DFT results

crystal & symmetry & method & remark & result \\
\hline
Rb$_{2}$LiTeBr & P4/nmm, No. 129 & r2SCAN & - & unit cell volume 367.3 Å³; number of formula units Z 2 \\
La6Cu8P8O3 & C222 & r2SCAN & - & volume of the unit cell (Z = 2) 857.5 Å³ \\
Tl6MnBr8 & Fm-3m & r2SCAN+U+rVV10 & - & cell volume (60 atoms) 2225 Å³ \\
LaLu$_{2}$NbO$_{7}$ & Cmcm, No. 63 & HSE06 & - & conventional cell volume (44 atoms) 585.7 Å³ \\
C11H10MoNO4Pt & P-1 & r2SCAN+rVV10 & - & volume of the unit cell 591.9 Å³; number of formula units Z 2 \\
SnGeSi$_{5}$C$_{5}$ & Cm, No. 8 & PET-OMat-S (machine-learned potential) & - & unit-cell volume 424.0 Å³; number of atoms in the cell 24 \\
CoPd$_{2}$In$_{2}$ & P3m1, No. 156 & r2SCAN & doubtful & unit cell volume 90.82 Å³; number of formula units Z 1 \\
NbInSn & P2$_{1}$/c, No. 14 & r2SCAN & - & volume of the conventional unit cell (Z = 8) 540.0 Å³; volume per atom 22.50 Å³ \\
NTe & Cmcm & rev-vdW-DF2 & - & volume of the unit cell 152.8 Å³; number of formula units Z 4 \\
Pt$_{4}$SnSb$_{3}$ & Pmm2, No. 25 & r2SCAN & - & cell volume V 165.7 Å³; number of atoms in the cell 8; volume per atom 20.71 Å³ \\
GeHfO3 & Pm-3m & PBE & - & unit cell volume 69.58 Å³; number of formula units Z 1 \\
Zr$_{3}$Ir$_{2}$RhGa$_{3}$ & P$\bar{6}$2m, No. 189 & r2SCAN+SOC & - & conventional cell volume 153.6 Å³; number of atoms in the cell 9 \\
MgPt$_{2}$Sn$_{3}$ & P4$_{2}$/mcm, No. 132 & r2SCAN & - & unit cell volume 260.9 Å³; number of formula units Z 2 \\
Ce3Pt4Ge2Si2 & Immm & MACE-MPA-0 (machine-learned potential) & - & volume of the conventional unit cell 438.9 Å³; number of atoms in the cell 22; volume per atom 19.95 Å³ \\
Mn$_{2}$Co$_{2}$Al$_{3}$ & I4/mmm, No. 139 & r2SCAN & - & cell volume V 172.1 Å³; number of atoms in the cell 14 \\
Sn$_{4}$C$_{3}$Ge & P$\bar{4}$3m, No. 215 & PBE & - & unit cell volume (8 atoms) 155.3 Å³; volume per atom 19.41 Å³ \\
Li6SbAs & I41/amd & HSE06 & - & unit cell volume 504.0 Å³; number of atoms in the cell 32; volume per atom 15.75 Å³ \\
In4N2PAs & Pm & r2SCAN & - & cell volume V (Z = 1) 164.6 Å³ \\
ZnBeSe2 & I-42d & r2SCANh & - & cell volume 316.8 Å³; number of atoms in the cell 16; volume per atom 19.80 Å³ \\
Cu$_{7}$Ta$_{2}$Nb$_{3}$VO$_{18}$ & C2/m, No. 12 & r2SCAN & - & volume of the conventional unit cell 1638 Å³; number of atoms in the cell 124 \\
ScHfAl & P4/nmm, No. 129 & HSEsol+SOC & - & conventional cell volume 129.8 Å³; number of formula units Z 2 \\
PtNiTe$_{4}$ & C2/m, No. 12 & r2SCAN+D3(BJ) & - & cell volume 284.6 Å³; number of formula units Z 2 \\
PdSeCl & C2/m, No. 12 & r2SCAN+rVV10 & - & unit cell volume 275.9 Å³; number of formula units Z 4 \\
CoP2O6 & P-31m & SevenNet-l3i5 (machine-learned potential) & not the ground state & cell volume V (Z = 1) 77.98 Å³; volume per atom 8.664 Å³ \\